First-principles data

Sr2GaTaO6 (I4/m); G0W0 from r2SCAN, before the exciton; theoretical G0W0 band gap without excitonic effects 6.37 eV